- AgScSe2 in Cm: DFT (r2SCAN) hole effective mass along the c axis 0.31 m_0, hole eff. mass (b direction) 0.46 m_0, m$_{h}$* normal to the bc plane 1.9 m_0
- Li$_{4}$SeO$_{5}$ in C2/c: DFT (r2SCAN) electron DOS effective mass 0.77 m_0, N$_{c}$ at room temperature 1.7e+19 per cm³, energy difference between the first and second conduction bands 0.90 eV, hole effective mass 2.7 m_0, valence-band density-of-states effective mass 4.8 m_0, effective density of states in the valence band at room temperature 2.6e+20 per cm³
- Ta2Nb3Mo2 in R-3m: DFT (r2SCAN) total magnetic moment per atom 0.00 μ_B/atom
- hafnium niobium carbide (HfNb$_{5}$C$_{4}$) in C2/m: DFT (r2SCAN) modulus of elasticity in shear 116 GPa, elastic modulus 299 GPa, Poisson coefficient 0.29, ρ$_{calc}$ 8.59 g/cm3, bulk modulus −V(∂P/∂V) 234 GPa, A$_{U}$ 0.42